Compound	Space group	System	Theory	Remark	Result	measured
RbTlRuBr6	P312	99Ru Mössbauer spectrum	r2SCAN+rVV10	-	Ru isomer shift δ (vs. Ru metal) -0.76 mm/s; Ru Mössbauer quadrupole coupling constant e²qQ 0.02 mm/s; principal component of the electric field gradient at the ruthenium site 0.23 ×10²¹ V/m²; asymmetry parameter of the electric field gradient at Ru 0.00	-
CaFeRuSi2	I-4m2	-	r2SCAN meta-GGA	-	modulus of rigidity 68.4 GPa; elastic modulus (E) 173 GPa; ν 0.26; ρ 5.17 g/cm3; incompressibility K 121 GPa; universal anisotropic index 0.23	-
Fr2AmF8	I4/mmm	-	r2SCAN meta-GGA	-	minimum Am–F interatomic distance 2.11 Å; minimum Fr–F interatomic distance 3.11 Å	-
URuSb2(1 0 0) slab	P4/nmm	top layer URuSb2, then URuSb2	r2SCAN meta-GGA	-	surface formation energy 1.11 J/m²	-
RbPaNb2O8	P-3m1	-	r2SCAN meta-GGA	-	⟨q_Bader⟩(Rb) 0.90 e; ⟨q_Bader⟩(Pa) 3.08 e; ⟨q_Bader⟩(Nb) 2.70 e; ⟨q_Bader⟩(O) -1.17 e	-
CuCrO2	R-3m	-	r2SCAN+U	-	electron effective mass m* 0.99 m0	-
Sc7In3N2(0 1 0) slab	Cmmm	-	r2SCAN meta-GGA	-	WF 3.61 eV	-
Sc3Sb2	R-3m	-	r2SCAN+rVV10	-	V/N 25.5 Å^3/atom	-
CoMnS4	P2_1/c	-	r2SCAN meta-GGA	-	minimum S–S interatomic distance 2.08 Å; minimum Co–S interatomic distance 2.37 Å; minimum Mn–S interatomic distance 2.52 Å	-
Cd4SeS3	R3m	holes	r2SCAN+SOC	-	peak τ-scaled power factor σS²/τ at 300 K under the constraint abs(S) ≥ 100 μV K⁻¹ 3.0 ×10¹⁰ W/(m K² s); peak τ-scaled power factor σS²/τ at 600 K under the constraint abs(S) ≥ 100 μV K⁻¹ 9.6 ×10¹⁰ W/(m K² s)	-
Na2HgO2	I4/mmm	-	r2SCAN+rVV10	-	E_form -1.23 eV/atom	-
Na3MnCr3S8	R-3m	-	r2SCAN meta-GGA	the magnetic order is undecided	total magnetic moment per atom 0.80 μ_B/atom	-
CaInAlSe4	I-4	under biaxial strain of -1% in the (100) plane	GGA-PBEsol	-	calculated energy gap 2.34 eV	-
C8H12P4	P-1	-	r2SCAN+D3(BJ)	-	electron effective mass m* 1.85 m0	-
BaNi3O4	Cmmm	-	GGA-PBEsol	-	total magnetic moment per atom 0.21 μ_B/atom	-
Sr2CuO3	Immm	-	PBEsol+DMFT	-	largest local d moment surviving at long times in the paramagnet 0.133 μ_B; largest instantaneous d-electron local moment 0.759 μ_B	-
ZnAuF6	P2_1/c	-	r2SCAN meta-GGA	-	r.m.s. amplitude of vibration of zinc parallel to the a axis at 298 K 0.103 Å; Zn rms displacement from equilibrium along b, ⟨u_b²⟩^(1/2), at 298 K 0.095 Å; rms thermal displacement of Zn atoms parallel to c at 298 K 0.106 Å; r.m.s. amplitude of vibration of gold parallel to the a axis at 298 K 0.089 Å; Au rms displacement from equilibrium along b, ⟨u_b²⟩^(1/2), at 298 K 0.087 Å; rms thermal displacement of Au atoms parallel to c at 298 K 0.091 Å	-
La2ZnMnO6	P21/c	-	r2SCAN+U	-	total magnetic moment per atom 0.00 μ_B/atom	-
ScSiSe3	P-31m	-	Slack's formula on r2SCAN+rVV10's elastic constants	-	lattice thermal conductivity estimated with the Slack equation at 300 K 2.2 W m⁻¹ K⁻¹	-
SrInAlO4	Pnma	-	r2SCAN meta-GGA	-	V/N 13.2 Å^3/atom	-
CrAlP	I4mm	-	r2SCAN meta-GGA	-	minimum Cr–P interatomic distance 2.38 Å; minimum Al–P interatomic distance 2.50 Å	-
LaAlSiS5	Pna2_1	-	r2SCAN+rVV10	-	total magnetic moment per atom 0.00 μ_B/atom	-
NiAs-type BaO	P63/mmc	-	r2SCAN meta-GGA	-	position of the strongest Raman peak 79 cm^-1; percentage share of the strongest Raman line in the spectrum's area 100; Raman efficiency of the strongest peak 220 ×10⁻⁹ per cm per sr; summed Raman efficiency ΣS_i (all peaks) 220 ×10⁻⁹ per cm per sr; ⟨ε_∞⟩ 4.18	BaO (Fm-3m): electronic permittivity = 3.9 (from n squared)
MgPtAg2	P4/mmm	-	r2SCAN meta-GGA	-	interband part of Im ε(ω) at a photon energy of 0.5 eV 48; interband part of Im ε(ω) at a photon energy of 0.75 eV 74; interband part of Im ε(ω) at a photon energy of 1 eV 41; interband part of Im ε(ω) at a photon energy of 1.25 eV 28; interband part of Im ε(ω) at a photon energy of 1.5 eV 21; interband part of Im ε(ω) at a photon energy of 2 eV 9.2	-
Ti2NbMn	P4/mmm	-	r2SCAN meta-GGA	-	PDOS(E_F) of titanium 3d orbitals per eV per atom of Ti 0.58; PDOS(E_F) of niobium 4d orbitals per eV per atom of Nb 0.93; PDOS(E_F) of manganese 3d orbitals per eV per atom of Mn 0.44	-
HoCu4Ag	F-43m	-	r2SCAN meta-GGA	-	Drude plasma energy ħΩ_p 3.64 eV; rms electron group velocity at E_F 3.60 ×10⁵ m/s; interconnect figure of merit ρλ 15.8 ×10⁻¹⁶ Ω m²	-
TiCoPt(1 1 1) slab	P4/nmm	-	r2SCAN meta-GGA	-	WF 4.40 eV	-
TiAuGa	F-43m	-	r2SCAN meta-GGA	signs depend on the cell's orientation	ionic contribution to the Pockels coefficient r41 -0.48 pm/V	-
ZnBeSe2	I-42d	-	r2SCAN meta-GGA	-	elastic tensor component C11 111 GPa; elastic tensor component C12 54.1 GPa; elastic tensor component C13 53.6 GPa; elastic tensor component C33 106 GPa; elastic tensor component C44 53.8 GPa; elastic tensor component C66 54.3 GPa	-
NbMoRhPt	Pmmm	-	r2SCAN meta-GGA	-	V/N 15.3 Å^3/atom	-
Ra3SeO6	R-3	-	r2SCAN meta-GGA	-	m_h* (ab plane) 8.3 m0; hole effective mass along c 6.7 m0	-
BAl4As4Sb	I-4m2	+4.5% shear strain between [100] and [001]	r2SCAN meta-GGA	-	min. optical phonon freq. at Γ (imag. as negative) 61.65 cm^-1	-